First-principles data

When LiYCu2As2 (P-3m1) is calculated with r²SCAN, the distance to the convex hull is 4 meV/atom, the atomisation energy per atom is 4.02 eV atom⁻¹, the DOS at the Fermi level is 0.05 per eV per atom, the bare Sommerfeld coefficient is 0.72 mJ/(mol K²) and the mass density is 6.29 g/cm^3.

We ran r²SCAN on Rh4PtZn5 (P4/mmm) and found that its distance to the convex hull is 12 meV/atom, its atomisation energy per atom is 3.97 eV atom⁻¹, its DOS at the Fermi level is 0.37 per eV per atom, its bare Sommerfeld coefficient is 8.7 mJ/(mol K²), its mass density is 11.54 g/cm^3 and its formation energy per atom including spin-orbit coupling is -0.477 eV atom⁻¹.

When WCoP8 (P-31c) is calculated with r²SCAN, the distance to the convex hull is 52 meV/atom, the atomisation energy per atom is 4.28 eV atom⁻¹, the DOS at the Fermi level is 0.35 per eV per atom, the bare Sommerfeld coefficient is 8.2 mJ/(mol K²), the mass density is 5.62 g/cm^3 and the formation energy per atom including spin-orbit coupling is -0.293 eV atom⁻¹.

We ran r²SCAN on Sc6RuZn3 (P21/m) and found that its distance to the convex hull is 32 meV/atom, its atomisation energy per atom is 3.86 eV atom⁻¹, its DOS at the Fermi level is 0.41 per eV per atom, its bare Sommerfeld coefficient is 9.6 mJ/(mol K²) and its mass density is 4.90 g/cm^3.

When K3Pt2O6 (R-3) is calculated with r²SCAN, the distance to the convex hull is 0.0 meV/atom, the atomisation energy per atom is 3.97 eV atom⁻¹, the DOS at the Fermi level is 0.21 per eV per atom, the bare Sommerfeld coefficient is 5.5 mJ/(mol K²), the mass density is 5.49 g/cm^3 and the formation energy per atom including spin-orbit coupling is -1.182 eV atom⁻¹.

When Na2Cu2CrSe4 (C2/m) is calculated with r²SCAN, the distance to the convex hull is 37 meV/atom, the atomisation energy per atom is 3.38 eV atom⁻¹, the DOS at the Fermi level is 0.31 per eV per atom, the bare Sommerfeld coefficient is 6.66 mJ/(mol K²) and the mass density is 5.02 g/cm^3.

When Remeika phase Sm3Rh4Sn13 is calculated with r²SCAN (remark: 4f levels left out), the distance to the convex hull is 0.0 meV/atom, the DOS at the Fermi level is 0.32 per eV per atom, the bare Sommerfeld coefficient is 14.8 mJ/(mol K²), the mass density is 8.72 g/cm^3 and the formation energy per atom including spin-orbit coupling is -0.565 eV atom⁻¹.

We ran r2SCAN+rVV10 on Ba3Au3As2 (Cmcm) and found that its distance to the convex hull is 86 meV/atom, its atomisation energy per atom is 3.98 eV atom⁻¹, its DOS at the Fermi level is 0.26 per eV per atom, its bare Sommerfeld coefficient is 4.80 mJ/(mol K²), its mass density is 8.14 g/cm^3 and its formation energy per atom including spin-orbit coupling is -0.949 eV atom⁻¹.

We ran r²SCAN on CuZn3 (Pmm2) and found that its distance to the convex hull is 15 meV/atom, its atomisation energy per atom is 2.15 eV atom⁻¹, its DOS at the Fermi level is 0.21 per eV per atom, its bare Sommerfeld coefficient is 1.96 mJ/(mol K²) and its mass density is 8.19 g/cm^3.

When FePd5Cu6 (Immm) is calculated with r²SCAN, the distance to the convex hull is 62 meV/atom, the atomisation energy per atom is 4.12 eV atom⁻¹, the DOS at the Fermi level is 0.50 per eV per atom, the bare Sommerfeld coefficient is 14.3 mJ/(mol K²) and the mass density is 10.23 g/cm^3.

We ran r²SCAN on TiAl2Si (I4/mmm) and found that its distance to the convex hull is 28 meV/atom, its atomisation energy per atom is 4.54 eV atom⁻¹, its DOS at the Fermi level is 0.45 per eV per atom, its bare Sommerfeld coefficient is 4.20 mJ/(mol K²) and its mass density is 3.64 g/cm^3.

When Sc3Au2Sn (Cmmm) is calculated with r²SCAN, the distance to the convex hull is 80 meV/atom, the atomisation energy per atom is 4.45 eV atom⁻¹, the DOS at the Fermi level is 0.64 per eV per atom, the bare Sommerfeld coefficient is 9.00 mJ/(mol K²), the mass density is 8.77 g/cm^3 and the formation energy per atom including spin-orbit coupling is -0.769 eV atom⁻¹.

We ran r²SCAN on NbVPd6 (P4/mmm) and found that its distance to the convex hull is 9 meV/atom, its atomisation energy per atom is 4.82 eV atom⁻¹, its DOS at the Fermi level is 0.36 per eV per atom, its bare Sommerfeld coefficient is 6.80 mJ/(mol K²) and its mass density is 10.77 g/cm^3.

We ran r2SCAN+U on Fe2Sc2O7 (Fd-3m) and found that its distance to the convex hull is 96 meV/atom, its DOS at the Fermi level is 0.17 per eV per atom, its bare Sommerfeld coefficient is 4.3 mJ/(mol K²) and its mass density is 4.58 g/cm^3.

When CaLaPdZn (F-43m) is calculated with r²SCAN, the distance to the convex hull is 59 meV/atom, the atomisation energy per atom is 3.40 eV atom⁻¹, the DOS at the Fermi level is 0.70 per eV per atom, the bare Sommerfeld coefficient is 6.60 mJ/(mol K²) and the mass density is 6.03 g/cm^3.

We ran r2SCAN+rVV10 on Bi2SeCl (R-3m) and found that its distance to the convex hull is 40 meV/atom, its atomisation energy per atom is 2.85 eV atom⁻¹, its DOS at the Fermi level is 0.11 per eV per atom, its bare Sommerfeld coefficient is 1.00 mJ/(mol K²), its mass density is 6.97 g/cm^3 and its formation energy per atom including spin-orbit coupling is -0.523 eV atom⁻¹.